Calculated properties

## orthorhombic FeS₂
r2SCAN meta-GGA results
volume of the conventional unit cell (6 atoms): 80.84 Å³
volume per atom: 13.47 Å³